{"compound": "thorium titanate(110) surface", "space_group": "C2/c", "system": "top layer O, then O and ThTiO", "method": "r²SCAN", "outer atoms move out from slab middle (O) [Å]": 0.02}
{"compound": "InGa3O6(011) surface", "space_group": "P-1", "system": "top layer Ga, then O", "method": "r²SCAN", "outer atoms move out from slab middle (Ga) [Å]": -0.65}
{"compound": "Y2Ni2Sn(001) surface", "space_group": "Immm", "system": "top layer Y, then Ni2Sn", "method": "r²SCAN", "outer atoms move out from slab middle (Y) [Å]": -0.18}
{"compound": "silver copper sulfide(001) surface", "space_group": "Pnma", "system": "top layer Cu, then Ag", "method": "r²SCAN", "outer atoms move out from slab middle (Cu) [Å]": -1.06}
{"compound": "LiYGa4", "space_group": "P-6m2", "system": "(0001) surface, ending in half a plane of Li over Ga", "method": "r²SCAN", "outer atoms move out from slab middle (Li) [Å]": -0.12}
{"compound": "Ba4InIr3O12(110) surface", "space_group": "C2/m", "system": "top layer a half-occupied layer of In, then Ba, O, 2 O, BaO and 2 O", "method": "r²SCAN", "outer atoms move out from slab middle (In) [Å]": 0.17}
{"compound": "orthorhombic bismuth trifluoride(001) surface", "system": "top layer 2 F, then F", "method": "r²SCAN", "outer atoms move out from slab middle (F) [Å]": 0.12}
{"compound": "Zr2TaC2", "space_group": "C2/c", "system": "(10-1) surface, ending in Zr2TaC2 over Zr2TaC2", "method": "r²SCAN", "outer atoms move out from slab middle (C) [Å]": 0.04, "outer atoms move out from slab middle (Ta) [Å]": -0.14}
{"compound": "LaRuSi2", "space_group": "P21/m", "system": "(100) surface, ending in La over Si", "method": "r²SCAN", "outer atoms move out from slab middle (La) [Å]": -0.25}
{"compound": "gallium vanadate(010) surface", "space_group": "Cmcm", "system": "top layer a half-occupied layer of Ga, then 2 O", "method": "r²SCAN", "outer atoms move out from slab middle (Ga) [Å]": -1.13}
{"compound": "BaCF(001) surface", "space_group": "C2/m", "system": "top layer F, then Ba", "method": "r²SCAN", "outer atoms move out from slab middle (F) [Å]": -0.11}
{"compound": "CuZn(OH)3Cl(010) surface", "space_group": "P21/m", "system": "top layer a half-occupied layer of H, then a half-occupied layer of O, a half-occupied layer of Cu, a half-occupied layer of O, a half-occupied layer of H and ZnOHCl", "method": "r2SCAN+rVV10", "outer atoms move out from slab middle (H) [Å]": -0.07}
{"compound": "YbGa2Al2(103) surface", "space_group": "I4/mmm", "system": "top layer Al, then Ga", "method": "r²SCAN", "outer atoms move out from slab middle (Al) [Å]": -0.16}
{"compound": "A15 Cr3Ir(111) surface", "system": "top layer a half-occupied layer of Ir, then 3 Cr", "method": "r²SCAN", "outer atoms move out from slab middle (Ir) [Å]": -0.14}
{"compound": "TlBi2(0001) surface", "space_group": "P6/mmm", "system": "top layer a half-occupied layer of Tl, then 2 Bi", "method": "r2SCAN+rVV10", "outer atoms move out from slab middle (Tl) [Å]": -0.28}
{"compound": "RbMnF4·H2O", "space_group": "C2/c", "system": "(10-1) surface, ending in H over HO", "method": "r2SCAN+U", "outer atoms move out from slab middle (H) [Å]": -0.10}
{"compound": "Sc4Te5Se(20-1) surface", "space_group": "C2/m", "system": "top layer a half-occupied layer of Te, then 2 Sc", "method": "r2SCAN+rVV10", "outer atoms move out from slab middle (Te) [Å]": 0.00}
{"compound": "YNiGa4", "space_group": "Cmcm", "system": "(010) surface, ending in half a plane of Ga over Ga", "method": "r²SCAN", "outer atoms move out from slab middle (Ga) [Å]": -0.23}
{"compound": "CaNi(CO3)2", "space_group": "R-3", "system": "(10-14) surface, ending in O over O and C", "method": "r2SCAN+U", "outer atoms move out from slab middle (O) [Å]": -0.13}
{"compound": "AlSbO4", "space_group": "I41md", "system": "(110) surface, ending in 2 O over AlSb", "method": "r²SCAN", "outer atoms move out from slab middle (O) [Å]": 0.11}
{"compound": "NdAu2Ge2(103) surface", "space_group": "I4/mmm", "system": "top layer Au, then Ge", "method": "r²SCAN", "outer atoms move out from slab middle (Au) [Å]": -0.42}
{"compound": "CASN(001) surface", "space_group": "P21", "system": "top layer 2 N, then AlSi", "method": "r²SCAN", "outer atoms move out from slab middle (N) [Å]": -0.16}
{"compound": "MnPtF6(10-11) surface", "space_group": "R-3", "system": "top layer a half-occupied layer of Mn, then F", "method": "r2SCAN+U", "outer atoms move out from slab middle (Mn) [Å]": -1.35}
{"compound": "YAgW2O8(11-1) surface", "space_group": "C2/m", "system": "top layer Ag, then a half-occupied layer of O, a half-occupied layer of O and O", "method": "r²SCAN", "outer atoms move out from slab middle (Ag) [Å]": -0.41}
{"compound": "BaNd2PtO5(100) surface", "space_group": "P4/mbm", "system": "top layer Nd, then 2 O", "method": "r²SCAN", "outer atoms move out from slab middle (Nd) [Å]": -0.21}
{"compound": "Al2Ge2O7(110) surface", "space_group": "C2/c", "system": "top layer a half-occupied layer of Ge2O2, then O", "method": "r²SCAN", "outer atoms move out from slab middle (Ge) [Å]": -0.78, "outer atoms move out from slab middle (O) [Å]": -0.11}
{"compound": "Y6AuS5(10-1) surface", "space_group": "C2/m", "system": "top layer Y6AuS5, then Y6AuS5", "method": "r²SCAN", "outer atoms move out from slab middle (Y) [Å]": -0.14, "outer atoms move out from slab middle (S) [Å]": 0.10, "outer atoms move out from slab middle (Au) [Å]": 0.11}
{"compound": "YAg(CO3)2(001) surface", "space_group": "C2/c", "system": "top layer O, then O and CO", "method": "r²SCAN", "outer atoms move out from slab middle (O) [Å]": -0.32}
{"compound": "B2 barium telluride(321) surface", "system": "top layer BaTe, then BaTe", "method": "r2SCAN+rVV10", "outer atoms move out from slab middle (Te) [Å]": 0.09, "outer atoms move out from slab middle (Ba) [Å]": -0.10}
{"compound": "gamma-silicon nitride(111) surface", "space_group": "Fd-3m", "system": "top layer a half-occupied layer of Si, then Si and 4 N", "method": "r²SCAN", "outer atoms move out from slab middle (Si) [Å]": -0.04}
{"compound": "ZrNb3O6(10-11) surface", "space_group": "R-3", "system": "top layer O, then O and ZrNb", "method": "r²SCAN", "outer atoms move out from slab middle (O) [Å]": -0.04}
{"compound": "InTaF6(100) surface", "space_group": "Fm-3m", "system": "top layer F, then InTaF4", "method": "r²SCAN", "outer atoms move out from slab middle (F) [Å]": -0.30}